When a Zr_{i} center in rhombohedral K2Zr(BO3)2 [R-3m] (in the growth regime where the defect forms most readily) is calculated with r²SCAN with HSE06 band edges (remark: further charges may be stable), the formation energy ΔEf with the Fermi level at the center of the bandgap is 5.37 eV. When a C_{As} center in tetragonal BaGe2As2 [P42mc] (in the growth regime where the defect forms most readily) is calculated with r²SCAN+rVV10 with HSE06 band edges, the formation energy ΔEf with the Fermi level at the center of the bandgap is 2.68 eV. We ran r²SCAN with HSE06 band edges on a Mg_{Be} center in monoclinic MgBe2S3 [Cc] (4a (0.5, 0.24, 0.99), allowed μi giving the lowest defect ΔHf) and found that its formation energy ΔEf with the Fermi level at the center of the bandgap is 0.29 eV. When a Tb_{Bi} center in high-temperature monoclinic BiPO4 (in the growth regime where the defect forms most readily) is calculated with r²SCAN with HSE06 band edges (remark: further charges may be stable), the formation energy ΔEf with the Fermi level at the center of the bandgap is 0.47 eV.